## BaCuGaP2 (Imma)
DFT-HSE06 results
magnetic moment: 0.00 Bohr magnetons per atom

## Ba5 P3 (Cmcm, orthorhombic)
r2SCAN+rVV10 results
remark: the magnetic order is undecided
magnetic moment: 0.10 Bohr magnetons per atom

## Au1 Ca1 Sn1 (Imm2, orthorhombic)
DFT-r2SCAN results
magnetic moment: 0.00 Bohr magnetons per atom

## Zr2TiPb2C2 (P-3m1)
DFT-r2SCAN results
magnetic moment: 0.00 Bohr magnetons per atom

## TiAg5 (P4/mmm), on the lattice of ZrAg5
DFT-HSE06 results
magnetic moment: 0.24 Bohr magnetons per atom

## Mn4Ni4GeSi3 (Pm)
DFT-r2SCAN results
magnetic moment: 1.03 Bohr magnetons per atom

## Al4 Ca2 Ni1 Sn2 (I4/mmm, tetragonal)
DFT-r2SCAN results
magnetic moment: 0.00 Bohr magnetons per atom

## TiVFeCo (F-43m), +1.6% biaxial strain in the (001) plane, other dimensions held
DFT-r2SCAN results
remark: doubtful
magnetic moment: 0.42 Bohr magnetons per atom

## Na1 Se8 Sn4 (P-3m1, trigonal)
r2SCAN+rVV10 results
magnetic moment: 0.00 Bohr magnetons per atom

## LiPbCl3 (Cmcm)
r2SCAN+rVV10 results
magnetic moment: 0.00 Bohr magnetons per atom

## Ag1 Hf1 N1 Ti2 (P4/mmm, tetragonal)
DFT-r2SCAN results
magnetic moment: 0.00 Bohr magnetons per atom

## Co1 In3 Ni2 (P-3m1, trigonal)
DFT (LDA) results
magnetic moment: 0.00 Bohr magnetons per atom

## Al1 Co2 Ge1 (P4/mmm, tetragonal)
DFT-r2SCAN results
magnetic moment: 0.34 Bohr magnetons per atom

## Sb2TeSe2 (C2/m)
r2SCAN+rVV10 results
magnetic moment: 0.00 Bohr magnetons per atom

## zinc-blende InP (F-43m, cubic)
DFT-HSE06 results
magnetic moment: 0.00 Bohr magnetons per atom

## Fe6SnSi (P4/mmm), +1.2% uniaxial strain along [110]
DFT-PBEsol results
magnetic moment: 1.39 Bohr magnetons per atom

## NaTi5Te10 (P-1)
r2SCAN+rVV10 results
magnetic moment: 0.00 Bohr magnetons per atom

## Li2 Ni1 Sn2 (I41/amd, tetragonal)
DFT-r2SCAN results
magnetic moment: 0.00 Bohr magnetons per atom

## Hf1 Se6 Ta2 (C2/m, monoclinic)
r2SCAN+rVV10 results
magnetic moment: 0.00 Bohr magnetons per atom

## O4 Pb1 Sr2 (Pbam, orthorhombic)
DFT-r2SCAN results
magnetic moment: 0.00 Bohr magnetons per atom

## Co5 Ga1 Sc2 Si2 (P4/mbm, tetragonal)
DFT-r2SCAN results
magnetic moment: 0.00 Bohr magnetons per atom

## Cr1 Ni2 O6 Sn1 (R3, rhombohedral)
r2SCAN+U results
magnetic moment: 0.60 Bohr magnetons per atom

## Fe1 Ga2 Mn1 (Pmmm, orthorhombic)
DFT-r2SCAN results
magnetic moment: 0.00 Bohr magnetons per atom

## Cr1 Cu1 Hf1 S4 (P2/m, monoclinic)
DFT-r2SCAN results
magnetic moment: 0.00 Bohr magnetons per atom

## Cu3Mn4S8 (Cm)
DFT-r2SCAN results
magnetic moment: 1.00 Bohr magnetons per atom

## As2 Mg3 O8 (P21/c, monoclinic)
DFT-HSE06 results
magnetic moment: 0.00 Bohr magnetons per atom

## Co1 Hf3 Mn2 (P4/mmm, tetragonal)
revTPSS results
magnetic moment: 0.06 Bohr magnetons per atom

## Cl4 Fe1 Li2 (Cmmm, orthorhombic)
r2SCAN+U results
magnetic moment: 0.00 Bohr magnetons per atom

## Cu2 La1 Si1 (P63/mmc, hexagonal)
DFT-r2SCAN results
magnetic moment: 0.14 Bohr magnetons per atom

## C2H12CuN8O8 (C2/c, monoclinic)
r2SCAN+rVV10 results
magnetic moment: 0.03 Bohr magnetons per atom

## I7 Np1 Rb4 (C2/m, monoclinic)
r2SCAN+U results
magnetic moment: 0.33 Bohr magnetons per atom

## Ge1 Re1 Ti1 (P-62m, hexagonal)
DFT-r2SCAN results
magnetic moment: 0.00 Bohr magnetons per atom